## Sr(BF4)2 (space group P-4n2)
r2SCAN results
total magnetic moment: 0.00 μB/formula unit

## AlZnY (space group Pnma, no. 62)
r2SCAN results
net magnetic moment: 0.30 μB/formula unit

## CrSnInF6 (space group P3, no. 143)
LDA+U results
remark: another spin order may be lower
M_tot per f.u.: 3.00 μ_B

## ScCaSr2Se4 (space group P2/m, no. 10)
r²SCAN+rVV10 results
net magnetic moment: 0.17 μB/formula unit